First-principles data

r2SCAN+rVV10 run on C14H12Cl2OS (P1) finished: cell volume (Z = 2) = 650.4 Å³, volume per atom = 10.84 Å³
HSE06 run on CSi2Ge3 (Imm2) finished: cell volume = 213.9 Å³, number of formula units Z = 2, volume per atom = 17.83 Å³
r2SCAN+U+rVV10 run on VCrF8 (C2/m) finished: conventional cell volume = 233.6 Å³, number of formula units Z = 2, volume per atom = 11.68 Å³
PET-OMat-S (machine-learned potential) run on CaScLi2Ga2 (P-3m1) finished: unit cell volume = 126.1 Å³, number of atoms in the cell = 6
r2SCAN run on ScRuMoO6 (P-421m) finished: cell volume V (18 atoms) = 203.4 Å³
PET-OMat-S (machine-learned potential) run on MgGeTe2 (R-3m) finished: cell volume (hexagonal axes, 12 atoms) = 325.5 Å³, volume per atom = 27.13 Å³
r2SCAN+rVV10 run on α-bismuth tetratitanate finished: cell volume V (Z = 4) = 825.5 Å³
B3LYP run on Li2GeSe3 (Imm2) finished: unit cell volume (12 atoms) = 295.1 Å³
r2SCAN+rVV10 run on CsHf2Zr2N5 (R-3m) finished: cell volume V (hexagonal axes, Z = 3) = 415.2 Å³
r2SCAN run on SnRuNbLi (F-43m) finished: cell volume V = 250.7 Å³, number of atoms in the cell = 16, volume per atom = 15.67 Å³
LAK run on Sr2ZrTiO6 (Fm-3m) finished: unit-cell volume = 533.9 Å³, number of atoms in the cell = 40
rVV10 run on MoSeTe (P-3m1) finished: cell volume V (Z = 2) = 143.4 Å³